## P6222 TaGe2(0001) on R-3m Ca2PI(0001)
r2SCAN+rVV10 with HSE06 band edges results
remark: this method failed a lab check: a barrier's change between two metals on one substrate
electron barrier: 0.53 eV
hole barrier: 1.80 eV

## hexagonal TiB2 (0001) on hexagonal SrIn2P2 (0001)
r2SCAN+rVV10 with HSE06 band edges results
remark: this method failed a lab check: a barrier's change between two metals on one substrate
electron barrier: 0.44 eV
hole barrier: 0.56 eV

## P impurity on a mixed (Ge,Si) site at the interface between PtSi(110) and Si0.5Ge0.5(111), 1.25×10¹⁴ per cm²
r²SCAN results
remark: the Fermi level reaches a band edge; a lone dopant may differ; an idealized interface; this method failed its lab check
electron barrier: 0.66 eV
hole barrier: -0.07 eV

## PtTe2/SnSe monolayer junction
r2SCAN+rVV10 with HSE06 band edges results
remark: this method failed a lab check: a barrier's change between two contacts, against spectra
electron barrier: 0.941 eV
hole barrier: 0.604 eV

## PtGe2 on H-terminated diamond(001)
r2SCAN with HSE06 band edges results
remark: this method failed its lab check
electron barrier: 4.95 eV
hole barrier: 0.35 eV

## Au on In2AsP(110)
r2SCAN with HSE06 band edges results
remark: this method failed a lab check: a barrier's change between two contacts on one III–V crystal; this method failed a lab check: a barrier's change between two nitrides or other such compounds on Si or Ge
electron barrier: 0.132 eV
hole barrier: 0.619 eV

## cubic ZrMo2 (100) on hexagonal MgTe (11-20)
r2SCAN+rVV10 with HSE06 band edges results
remark: this method failed a lab check: a barrier's change between two metals on one substrate
electron barrier: 0.826 eV
hole barrier: 2.29 eV

## Ag (111) deposited on Li3PO4 (110) (lithiophosphate structure)
r2SCAN+rVV10 with HSE06 band edges results
electron barrier: 4.82 eV

## Sn on Ge(111)
r2SCAN with HSE06 band edges results
electron barrier: 0.73 eV
hole barrier: -0.07 eV

## AlGaN2 (10-10) with a HfB2 overlayer
r2SCAN with HSE06 band edges results
remark: this method failed its lab check
electron barrier: 1.33 eV
hole barrier: 2.86 eV

## amorphous Si0.8Hf0.2O2 on InAs
r2SCAN with hybrid band edges results
remark: a learned potential made the glass; this method failed its lab check
electron barrier: 4.952 eV
hole barrier: 3.768 eV

## O-terminated diamond (111) with an YGa overlayer
r2SCAN with HSE06 band edges results
remark: this method failed its lab check
electron barrier: 3.94 eV
hole barrier: 1.36 eV

## cubic MgAg (110) on orthorhombic AlInN2 (100) [wurtzite (11-20)]
r2SCAN+rVV10 with HSE06 band edges results
remark: this method failed a lab check: a barrier's change between two metals on one substrate
electron barrier: 1.24 eV
hole barrier: 1.27 eV

## Cd (0001) deposited on CaWO4 (001) (scheelite structure)
r2SCAN+rVV10 with HSE06 band edges results
electron barrier: 0.874 eV

## I41md TaAs(001) on F-43m GaP(100)
r2SCAN+rVV10 with HSE06 band edges results
remark: this method failed a lab check: a barrier's change between two metals on one substrate
electron barrier: 1.61 eV
hole barrier: 0.61 eV

## TiSi2 (010) [Fddd] on SiO2 (101) [P41212]
r2SCAN+rVV10 with HSE06 band edges results
remark: this method failed a lab check: a barrier's change between two metals on one substrate
electron barrier: 2.38 eV
hole barrier: 5.18 eV